Computed values

r2SCAN+rVV10 predicts that C7H8ClNO in P21/c has a me* (DOS) of 7.8 m_0, an effective density of states for electrons at T = 300 K of 5.5e+20 per cm³, a ΔE to next CB of 0.00 eV, a hole mass of 8.9 m_0, a hole DOS mass mdh of 16 m_0 and a Nv at 300 K of 1.6e+21 per cm³.

r2SCAN meta-GGA gives CsCmO2 in P63/mmc a me* (DOS) of 1.1 m_0, an effective density of states for electrons at T = 300 K of 2.9e+19 per cm³, an energy difference from the first conduction band to the next with the same spin of 0.00 eV, a hole mass of 7.2 m_0, a hole DOS mass mdh of 12 m_0 and a Nv at 300 K of 9.9e+20 per cm³.

r2SCAN+rVV10 predicts that HfSnTe3 (hafnium tin telluride) in Pnma has a me* (DOS) of 2.3 m_0, an effective density of states for electrons at T = 300 K of 8.8e+19 per cm³, a ΔE to next CB of 0.00 eV, a hole mass of 0.98 m_0, a hole DOS mass mdh of 1.4 m_0 and a Nv at 300 K of 4.4e+19 per cm³.

r2SCAN+rVV10 predicts that Rb5CuSb2 (rubidium copper antimonide) in R-3m has a me* (DOS) of 0.22 m_0, an effective density of states for electrons at T = 300 K of 2.5e+18 per cm³, a ΔE to next CB of 1.23 eV, a hole mass of 1.9 m_0, a hole DOS mass mdh of 5.1 m_0 and a Nv at 300 K of 2.9e+20 per cm³.

r2SCAN+rVV10 predicts that C9H20N2O4 in P21 has a me* (DOS) of 4.1 m_0, an effective density of states for electrons at T = 300 K of 2.1e+20 per cm³, a ΔE to next CB of 0.04 eV, a hole mass of 11 m_0, a hole DOS mass mdh of 13 m_0 and a Nv at 300 K of 1.1e+21 per cm³.

r2SCAN meta-GGA gives Bi3TaO7 (bismuth tantalum oxide) in P-1 a me* (DOS) of 3.0 m_0, an effective density of states for electrons at T = 300 K of 1.3e+20 per cm³, a ΔE to next CB of 0.30 eV, a hole mass of 1.2 m_0, a hole DOS mass mdh of 1.4 m_0 and a Nv at 300 K of 4.2e+19 per cm³.

r2SCAN meta-GGA predicts that Li2SeO4·H2O in P21 has a me* (DOS) of 0.71 m_0, an effective density of states for electrons at T = 300 K of 1.5e+19 per cm³, a ΔE to next CB of 0.96 eV, a hole mass of 23 m_0, a hole DOS mass mdh of 25 m_0 and a Nv at 300 K of 3.1e+21 per cm³.

r2SCAN meta-GGA gives Li2SiO3 in Cmc21 a me* (DOS) of 0.56 m_0, an effective density of states for electrons at T = 300 K of 1.1e+19 per cm³, a ΔE to next CB of 3.42 eV, a hole mass of 2.7 m_0, a hole DOS mass mdh of 4.8 m_0 and a Nv at 300 K of 2.6e+20 per cm³.